Computed values

Ca3WO6(01-12) surface in R-3, #148, CaO2 termination above Ca, from the bulk band edges; hybrid DFT (HSE06); surface ionization potential 5.67 eV
TaW7(1 0 2) surface in P4/mmm, #123; DFT (r2SCAN); surface energy 3.72 J/m^2
AlWO4 in C2/m, #12, N on the O site, 4i site at (0.39, 0, 0.22); r2SCAN with HSE06 band edges; unpaired electron count at charge +1 0.00; unpaired electron count at charge 0 1; unpaired electron count at charge -1 0.00
melilite-type Dy2Be2GeO7(2 0 1) surface, 2 O termination above O; DFT (r2SCAN) (remark: 4f levels left out); position of filled surface states above the valence band edge 0.52 eV; unoccupied surface-state depth (Ec − Ess) 0.54 eV; isotropic surface stress f (tensile positive) 1.1 N/m
La2ThS5 in Pnma, #62; DFT (r2SCAN) (remark: without LO-TO splitting); highest-frequency Γ mode without LO–TO splitting 329 cm^-1
MgNi2O4 in Cm, #8; r2SCAN+U; effective DOS Nv (T = 300 K) 6.2e+19 cm⁻³; energy separation to the next valence band of the same spin 0.04 eV; absolute energy difference between the majority- and minority-spin VBMs 1.11 eV
Ba6Te3SeS2 in C2/m, #12, N on the Se site, under the most favorable growth conditions for the defect; r2SCAN+rVV10 with HSE06 band edges; formation energy (EF = Eg/2) 1.88 eV
ScPu2Br6 in C2/m, #12; hybrid DFT (HSE06); computed lowest direct bandgap 0.89 eV